compound & space group & theory & ΔE_hull [meV/atom] & atomization energy per atom [eV/atom] & mass per unit volume [g/cm^3] & formation energy with SOC [eV/atom] \\
\hline
monoclinic Tl₂BiScS₄ & P2/m, monoclinic & r²SCAN+rVV10 & 15 & 4.01 & 6.60 & -0.959 \\
Ca4BiO(PO4)3 & P21/m & r²SCAN & 1 & 5.65 & 4.16 & -2.880 \\